LiTlSrBr4 (space group P21/m) by r2SCAN shifted to the HSE06 gap+SOC => n∞ 1.91, high-frequency dielectric constant ε∞ 3.65, n(589 nm) 1.97, long-wavelength Δn 0.070, Δn at 589 nm 0.077, Abbe no. 23
B7N3P3As (space group Imm2) by r²SCAN => lattice parameter a 2.975 Å, lattice parameter b 2.983 Å, unit-cell edge length c 29.37 Å, ρ_calc 3.640 g/cc, average nearest-neighbor distance 1.792 Å, shortest B nearest-neighbour distance 1.697 Å
ScIn2NpO8 (space group Cmmm), 237Np Mössbauer spectrum by r²SCAN => Np isomer shift relative to NpAl2 -81 mm/s
non-crystalline Hf0.7Cu0.3 by r²SCAN (remark: a learned potential made the glass) => Kubo–Greenwood electrical resistivity at room temperature 182 μΩ·cm
La2AgZn3Al4 (space group P-4m2) by r²SCAN => EFG tensor eigenvalue Vzz for La 5.46 ×10²¹ V/m², EFG asymmetry parameter η at the La site 0.35, size of the La NMR quadrupolar coupling CQ 27.2 MHz, highest-frequency La NQR line 5.76 MHz, EFG tensor eigenvalue Vzz for Ag -5.44 ×10²¹ V/m², EFG asymmetry parameter η at the Ag site 0.00
Zn(O2)F2 (space group P2/c) by r2SCAN+rVV10 shifted to the HSE06 gap => E_onset (direct absorption, α = 1/μm) 4.83 eV, computed E_onset − Eg 0.01 eV, E_onset (direct absorption, α = 10/μm) 4.85 eV, direct optical absorption coefficient α at λ = 589 nm 0.00 per μm, ideal solar cell efficiency η (thickness L = 0.5 μm, direct absorption) 0.0 %
ScTi4Al5 (space group P4/mmm), in the unit cell of ScTi4In5 by r²SCAN => electronic density of states near the Fermi level (within about 0.2 eV) 0.760 states/eV per atom, spin polarisation in the vicinity of the Fermi level -9.48 %, largest single-site spin moment (m_max) 0.614 μB
Ag24NiSb7O32 (space group C2) by r²SCAN => shear elastic modulus 21 GPa, Young's modulus of elasticity 60 GPa
Ti2MoGe (space group P4/mmm) by r²SCAN => reflectivity (450 nm) 54 %, reflectivity (550 nm) 57 %, reflectivity (633 nm) 58 %, reflectivity (650 nm) 57 %
glassy Nb0.78Ta0.15Ti0.07O2.465 by r2SCAN+rVV10 (remark: a learned potential made the glass) => ion-clamped dielectric constant 4.55, zero-frequency dielectric constant 26.0
Y2BiTe (space group R-3m) by MS-PBEl => volume 30 Å³/atom
CsMgSb (space group P4/nmm) by PET-OMAD-S (machine-learned potential) (remark: without LO-TO splitting) => highest optical phonon frequency at Γ 248 cm^-1
Mg2HgCdS4 (space group I-42m), Li-on-Mg substitution (Li_Mg) by HSE => (+1/-1) CTL above the VBM 0.72 eV, (+1/-1) CTL below the CBM 1.87 eV
ZrRh5Si (space group P4/mmm) by r²SCAN => Drude plasma frequency 4.90 eV, square root of the mean-square Fermi velocity 4.72 ×10⁵ m/s, figure of merit ρ0λ 10.5 ×10⁻¹⁶ Ω m², minimum unscreened plasma frequency 4.55 eV, ħω_p (max) 5.06 eV, product of resistivity and electron mean free path along the most favourable axis 9.96 ×10⁻¹⁶ Ω m²
Cr2UO6 (space group P-31m) by r2SCAN+U => convex hull distance ΔE_hull 0.0 meV atom⁻¹, ρ_calc 7.25 g/cc; vs experiment: Cr2UO6 (phase not stated): density 7.31 g/cm³ (calculated from X-ray cell, powder X-ray diffraction)
Mg2MnAl3 (space group Cmcm) by r²SCAN => d ln μ/d ln V of the magnetic moment μ 1.09, inverse volume compressibility 70.7 GPa
ZrNi2Zn (space group P63/mmc) by r²SCAN => ρλ product along the least favorable axis 11.8 ×10⁻¹⁶ Ω m²
TaNiIrAl (space group F-43m) by r²SCAN => average spin moment ms per Ni site including the moments it induces 0.90 μB
HfS3 (space group P21/m), F on S's site, site 2e at 0.74 0.25 0.45, in the growth that favours it most by r2SCAN+rVV10 with HSE06 band edges (remark: further charges may be stable) => defect formation energy at mid-gap 1.30 eV
V2Mn3Ga3 (space group Immm) by r²SCAN => g(EF) 0.32 per eV per atom
HgAlPSe (space group Pca21) by derived from HSE06, and from the study of doping limits (r2SCAN+rVV10, against HSE06's band edges) => energy difference between the n-type and p-type doping limits 0.54 eV
Si8Te7Se (space group R3m), temperature: 300 by Boltzmann equation in the hybrid HSE06 => average phonon linewidth as a percentage of frequency at room temperature from a BTE calculation at the HSE06 level 1.75 %
orthorhombic Sr2Ge, hole-type charge carriers by r2SCAN+SOC (remark: The undoped crystal's own electrons and holes change the coefficient by 10 μV/K or more up to 10¹⁸ per cm³ at 600 K and up to 10¹⁹ at 900 K, and the second set's often at heavier doping and lower temperature too. Those values, of which some even have their sign reversed, hang on the gap, and on giving electrons and holes the same relaxation time. r2SCAN usually makes a gap too narrow) => largest ratio of power factor to scattering time at room temperature 11 ×10¹⁰ W/(m K² s), largest ratio of power factor to scattering time at 600 K 19 ×10¹⁰ W/(m K² s), largest ratio of power factor to scattering time at 900 K 24 ×10¹⁰ W/(m K² s)
GeNb(PO4)3 (space group R3c) by r²SCAN => computed band-gap energy 3.6 eV
Sn4SeTe3 (space group R-3m) by HSE => computed band-gap energy 0.0 eV
Ti5CuBi3 (space group P63/mcm), (21-30) surface by r2SCAN+rVV10 => vacuum work function 4.1 eV
PdInSn (space group F-43m) by r²SCAN => g(EF) 0.33 per eV per atom
SrLi2GeS2Se2 (space group C2), (001) in-plane biaxial strain of -2% by PET-OMat-S+D3(BJ) (machine-learned potential) => volume 21 Å³/atom
Fe5Pt6Mn (space group Cmmm) by PET-OMat-S (machine-learned potential) => modulus of rigidity (Hill average) 77.84 GPa, E_VRH 203.1 GPa, Hill-averaged Poisson ratio 0.305, longitudinal wave velocity of the polycrystalline aggregate 4.337 km s⁻¹, aggregate shear-wave velocity VS 2.299 km s⁻¹, Debye characteristic temperature from elastic data 316.4 K
Sr2TeF2 (space group I4/mmm), native Sr interstitial (Sr_i) by DD-RSH-CAM (remark: further charges may be stable) => (+2/+1) CTL above the VBM 2.31 eV, (+2/+1) CTL below the CBM 1.58 eV, (+1/0) CTL above the VBM 3.69 eV, (+1/0) CTL below the CBM 0.20 eV
Y3Zn9Ga2 (space group Immm) by r²SCAN => g(EF) 0.40 per eV per atom
RuNiCu9Al (space group P3m1) by GGA-PBEsol => volume 12 Å³/atom